First-principles data

Task: estimate the r2SCAN result for Pt2Si in I4/mmm (remark: −1.52 eV on another face).
Answer: adsorption energy of OH calculated with the r²SCAN functional -0.45 eV